| crystal | space group | system | theory | remark | transverse sound velocity v_t of the polycrystalline aggregate [km s⁻¹] | θ_D^el [K] |
|---|---|---|---|---|---|---|
| MgBe3O4 | #8 | - | r2SCAN meta-GGA | - | 5.538 | 916.4 |
| V6NiBi2 | #189 | on the lattice of Ti6NiBi2 | DFT (PBEsol) | - | 1.625 | 207.6 |
| InAl6P4Sb3 | #8 | - | PET-OMat-S+D3(BJ) (machine-learned potential) | - | 3.007 | 344.9 |
| ScLu2AlO6 | #12 | - | DFT (PBEsol) | - | 3.034 | 455.4 |
| Ba2Cd2Au4ZnAg | #21 | - | MACE-MPA-0 (machine-learned potential) | - | 1.255 | 142.8 |
| Gd5In | #123 | - | r2SCAN meta-GGA | doubtful: it relaxed to a cell whose proportions differ from the given one's by over 8% | 1.808 | 187.7 |
| Al2Ga2S5Se | #5 | - | r2SCAN meta-GGA | - | 3.306 | 418.1 |
| CdMg2ZnSeTe3 | #38 | - | HSE06 hybrid DFT | - | 1.881 | 199.5 |